When Ta2WMo (space group Fm-3m) is calculated with DFT-PBEsol, the cell volume V is 262.7 Å³ and the number of formula units Z is 4.
We ran DFT-PBEsol on MgZrPtPd (space group F4̄3m) and found that its cell volume V is 271.0 Å³ and its number of formula units Z is 4.
We ran r²SCAN+rVV10 on La₃MnAlSe₇ (space group P6₃) and found that its cell volume V (Z = 2) is 614.6 Å³ and its volume per atom is 25.61 Å³.
We ran DFT-r2SCAN on K₈NaLi₃P₄ (space group Imm2) and found that its cell volume V is 900.6 Å³ and its number of formula units Z is 2.
We ran DFT-PBE on Y₂Os (space group I4/mcm) and found that its cell volume V (Z = 4) is 294.7 Å³ and its volume per atom is 24.56 Å³.
When Mn (space group Im-3m) is calculated with MEAM (force field) (remark: not the ground state), the cell volume V is 24.93 Å³ and the number of atoms in the cell is 2.
We ran PBE+U on Mg₂Gd₅As₆ (space group Pbam) and found that its cell volume V is 637.3 Å³ and its number of formula units Z is 2.
We ran DFT-PBE on Cd₂SSe (space group R3̄m) and found that its cell volume V (hexagonal axes) is 266.6 Å³, its number of formula units Z is 3 and its volume per atom is 22.22 Å³.
We ran PET-OMat-S (machine-learned potential) on CrRu₂Ga (space group Fm3̄m) and found that its cell volume V (16 atoms) is 215.1 Å³.
We ran GFN1-xTB (tight binding) on Pt and found that its cell volume V (4 atoms) is 69.22 Å³.
When GdNiBr (space group P3̄m1) is calculated with r²SCAN+rVV10, the cell volume V is 143.9 Å³, the number of formula units Z is 2 and the volume per atom is 23.99 Å³.
When baddeleyite-type NbON is calculated with DFT-HSE06, the cell volume V (Z = 4) is 126.7 Å³.
When Cs4MgCdSn2 (space group C2/m) is calculated with SOGGA, the cell volume V is 703.3 Å³ and the number of formula units Z is 2.
When Ba₂CoN₂ (space group I4/mmm) is calculated with DFT-PBE, the cell volume V (Z = 2) is 214.9 Å³.
We ran DFT-PBEsol on V₄CuTe₈ (space group F4̄3m) and found that its cell volume V (Z = 4) is 1236 Å³.
We ran DFT-r2SCAN on Ba₂SrOs₃O₁₂ (space group R3̄m) and found that its cell volume V (hexagonal axes, Z = 3) is 754.4 Å³.